Computed values

We ran HSE06 on the phosphorus 2p3/2 core state in NASICON-type BaZr₄P₆O₂₄ and found that its core-level-to-VBM binding energy difference is 129.85 eV.
When the scandium manganese carbide Sc₃MnC₃ (#63) is calculated with BEEF-vdW (remark: doubtful: it includes the strain energy of another functional's geometry), the formation energy is -0.50 eV per atom.